Simulation summary

monoclinic Rb₂PuZrTe₄ [P2/m] was studied in HSE06, where its calculated energy gap for one spin direction equals 1.84 eV. Within HSE06, tetragonal AgMnI₄ [I4̄] is found to have a calculated energy gap for one spin direction of 4.09 eV. Within HSE06, monoclinic Sr₂ZnSbO₆ [P2₁/c] is found to have a calculated energy gap for one spin direction of 4.39 eV. Within HSE06, tetragonal Ni₂O(PO₄) [I4₁/amd] is found to have a calculated energy gap for one spin direction of 4.74 eV.